First-principles data

Compound, Space group, Functional, Result
Mo, Pm-3n, EAM (force field), conventional cell volume (8 atoms) 130.8 Å³
zinc metagermanate, #62, r2SCAN+rVV10, volume of the unit cell (20 atoms) 183.8 Å³
GaAlAsP, #160, HSE06+D3, unit cell volume (hexagonal axes) 250.9 Å³; number of formula units Z 3; volume per atom 20.91 Å³
Sm(NO3)3·6H2O, #2, r2SCAN+rVV10, volume of the conventional unit cell (62 atoms) 585.9 Å³
MnAs2O6, #162, MACE-MPA-0 (machine-learned potential), volume of the conventional unit cell (Z = 1) 100.2 Å³; volume per atom 11.13 Å³
zinc-blende GaBi, F-43m, DFT (PBEsol), cell volume V (8 atoms) 253.9 Å³
Mg2Cd4SSe5, #1, SevenNet-0 (machine-learned potential), unit-cell volume 339.3 Å³; number of formula units Z 1; volume per atom 28.27 Å³
PbSi5N8, #166, GFN1-xTB (tight binding), "volume of the unit cell (hexagonal axes, Z = 3) 409.6 Å³"